Calculated properties

formula & space group & case & theory & remark & result & experiment \\
\hline
melt-quenched amorphous (ZnO)₀.₅₀₃(GeO₂)₀.₂₉₉(In₂O₃)₀.₁₀₂(Al₂O₃)₀.₀₉₆ & - & - & r²SCAN+rVV10 & a learned potential made the glass & mass per unit volume 5.12 g/cc & - \\
AgI & P63mc & - & optB86b-vdW & - & theoretical density 6.15 g/cc; E_hull (compound itself excluded from the hull) -71 meV per atom & AgI (β): density = 5.67 g/cm³ (β form or βγ mixture at ordinary temperature) \\
zirconium tantalum carbide ZrTaC₂ & P3̄m1 & 3 + 3 superlattice & DFT (r2SCAN) & - & theoretical density 10.23 g/cc; average nearest-neighbor distance 2.274 Å; length of lattice vector a 3.238 Å; lattice constant c 15.88 Å; average distance between Ta and its 6 nearest neighbours 2.253 Å; average distance between Zr and its 6 nearest neighbours 2.330 Å & - \\
Sc2CF2 & P-3m1 & - & DFT (r2SCAN) & - & theoretical density 3.71 g/cc; E_hull (compound itself excluded from the hull) -63 meV per atom; cohesive energy Ec 6.17 eV atom⁻¹ & - \\
melt-quenched amorphous (HfO₂)₀.₈₈₃(Y₂O₃)₀.₁₁₇ & - & - & r²SCAN+rVV10 & a learned potential made the glass & density (d) 8.587 g/cc; Young's modulus 148.742 GPa; mean number of nearest neighbours around a cation 6.440; average distance between bonded atoms 2.156 Å; formation energy per atom (E_form) -3.775 eV atom⁻¹ & - \\
ScTl3 & Pm-3m & - & DFT (r2SCAN) & - & theoretical density 10.97 g/cc; E_hull (compound itself excluded from the hull) 57 meV per atom; cohesive energy Ec 2.68 eV atom⁻¹; D(EF) 0.53 per eV per atom & - \\
nickel platinum oxide NiPtO₂ & R3̄m & - & DFT (r2SCAN) & - & theoretical density 11.15 g/cc; E_hull (compound itself excluded from the hull) -86 meV per atom; cohesive energy Ec 4.93 eV atom⁻¹; D(EF) 0.41 per eV per atom & - \\
melt-quenched amorphous (La₂O₃)₀.₃₆₁(TiO₂)₀.₄₄₉(SiO₂)₀.₁₉ & - & - & r²SCAN+rVV10 & a learned potential made the glass & density (d) 5.152 g/cc; Young's modulus 82.606 GPa; mean number of nearest neighbours around a cation 6.193; average distance between bonded atoms 2.266 Å; formation energy per atom (E_form) -3.556 eV atom⁻¹ & - \\
a-Fe₇₄Co₅Nb₂Cu₁B₁₈ & - & - & DFT (r2SCAN) & a learned potential made the glass; some cells are partly ordered & mass per unit volume 7.50 g/cc & - \\
melt-quenched amorphous (SiO₂)₀.₇₁(ZnO)₀.₂₉ & - & - & r²SCAN+rVV10 & a learned potential made the glass & density (d) 2.865 g/cc; Young's modulus 63.618 GPa; mean number of nearest neighbours around a cation 3.964; average distance between bonded atoms 1.721 Å; formation energy per atom (E_form) -2.629 eV atom⁻¹ & - \\
terbium magnesium sulfide Tb₂MgS₄ & Fd3̄m & - & HSEsol & - & theoretical density 4.58 g/cc; E_hull (compound itself excluded from the hull) 52 meV per atom & Tb2MgS4 (MnY2S4 type): density = 5.15 g/cm³ (X-ray) \\
CoGe2 & Cmce & - & DFT (r2SCAN) & - & theoretical density 8.00 g/cc; E_hull (compound itself excluded from the hull) 60 meV per atom; cohesive energy Ec 4.17 eV atom⁻¹; D(EF) 0.33 per eV per atom & CoGe2 (face-centered orthorhombic): density = 7.5 g/cm³ \\